Computed values

With r2SCAN, an upper bound, we obtain for LiScTi2O6 [R3] a stabilisation energy of the polar phase relative to the non-polar reference of 16.6 meV/atom and an energy barrier for polarization reversal of 73.2 meV/atom.